First-principles data

| formula | space group | functional | result |
|---|---|---|---|
| Hg2MnF8 | C2/m | r2SCAN+U | unit cell volume 294.1 Å³; number of formula units Z 2 |
| Ca2MnS3 | C2/m | PET-OMat-S (machine-learned potential) | volume of the conventional unit cell 254.6 Å³; number of atoms in the cell 12 |
| CdSc$_2$Se$_4$ | Fd$\bar{3}$m | r2SCAN+rVV10 | cell volume 1416 Å³; number of formula units Z 8 |
| Cs$_3$Ag$_3$AsP | R3m | HSE06 | volume of the unit cell (hexagonal axes, 24 atoms) 801.3 Å³ |
| double perovskite Ba$_2$GdSbO$_6$ | - | r2SCAN | volume of the conventional unit cell 613.2 Å³; number of formula units Z 4 |
| Ac$_2$BeO$_4$ | P2$_1$/c | r2SCAN | cell volume V 384.4 Å³; number of formula units Z 4 |
| InAu$_2$ZnAl | P3m1 | PBEsol | cell volume (5 atoms) 94.60 Å³ |
| V$_6$Mo$_5$Ir | Immm | r2SCAN | unit cell volume (Z = 2) 339.6 Å³; volume per atom 14.15 Å³ |